Calculated properties

the Boltzmann equation for a metal (r²SCAN, scaled by Ziman's formula, with PBEsol's spin-orbit correction) predicts that Hf4Ru3CuSb4 (P-43m) (spin-orbit: if heavy) has a Ziman resistivity ρe-ph at T = 77 K (r²SCAN plus SOC correction, if any) of 11.50 micro-ohm cm.

the Boltzmann equation for a metal (r²SCAN, scaled by Ziman's formula, with PBEsol's spin-orbit correction) predicts that PdAgAu2 (P4/mmm) (spin-orbit: if heavy) has a Ziman resistivity ρe-ph at T = 77 K (r²SCAN plus SOC correction, if any) of 0.56 micro-ohm cm.